DFT-r2SCAN predicts that MnAu3Zn5 in P63/mcm has a formation energy relative to the convex hull of 23 meV per atom, an atomization energy per atom of 2.52 eV atom⁻¹, a total density of states (TDOS) at E_F of 0.22 per eV per atom, an unrenormalized Sommerfeld coefficient γ_0 of 4.59 mJ/(mol K²), a mass per unit volume of 11.59 g/cm3 and a formation energy per atom including spin-orbit coupling of -0.210 eV atom⁻¹.
r²SCAN, quasi-harmonic to first order, at constant pressure, with the electrons' part, if any predicts that ZrGeO₄ in I4₁/amd has a C_P (r²SCAN, T = 300 K) of 109.2 J/(mol K).
r²SCAN+rVV10 predicts that FeZrTe2 in Pmna has a formation energy relative to the convex hull of 171 meV per atom, an atomization energy per atom of 4.60 eV atom⁻¹, a total density of states (TDOS) at E_F of 0.48 per eV per atom, an unrenormalized Sommerfeld coefficient γ_0 of 4.52 mJ/(mol K²), a mass per unit volume of 6.51 g/cm3 and a formation energy per atom including spin-orbit coupling of -0.614 eV atom⁻¹.
DFT-r2SCAN predicts that Ni₉TaAs₂ in P4/mmm has a formation energy relative to the convex hull of 58 meV per atom, an atomization energy per atom of 4.81 eV atom⁻¹, a total density of states (TDOS) at E_F of 0.46 per eV per atom, an unrenormalized Sommerfeld coefficient γ_0 of 13.0 mJ/(mol K²), a mass per unit volume of 10.3 g/cm3 and a formation energy per atom including spin-orbit coupling of -0.184 eV atom⁻¹.
PBEsol+DMFT gives Cu₄Ni₃Ru in Cmm2 a Sommerfeld coefficient γ of 48.176 mJ/(mol K²).
DFT-r2SCAN predicts that La₂₁Mn₈C₁₂Bi₇ in Fm-3m has a formation energy relative to the convex hull of 0.0 meV per atom, an atomization energy per atom of 5.14 eV atom⁻¹, a total density of states (TDOS) at E_F of 0.35 per eV per atom, an unrenormalized Sommerfeld coefficient γ_0 of 39.8 mJ/(mol K²), a mass per unit volume of 7.01 g/cm3 and a formation energy per atom including spin-orbit coupling of -0.640 eV atom⁻¹.
DFT-r2SCAN predicts that InAl3As4 in P-43m has a V(300 K) of 24.29 Å^3/atom, a ρ(300 K) of 4.23 g/cm3, a static bulk modulus of 71 GPa, an incompressibility at 0 K of 70 GPa, an incompressibility at 300 K of 69 GPa and a heat capacity at constant pressure (T = 300 K) of 180.0 J/(mol K).
DFT-r2SCAN gives YSc2RhPd2Sn3 in Amm2 a formation energy relative to the convex hull of 14 meV per atom, an atomization energy per atom of 4.88 eV atom⁻¹, a total density of states (TDOS) at E_F of 0.35 per eV per atom, an unrenormalized Sommerfeld coefficient γ_0 of 7.38 mJ/(mol K²), a mass per unit volume of 7.88 g/cm3 and a formation energy per atom including spin-orbit coupling of -0.927 eV atom⁻¹.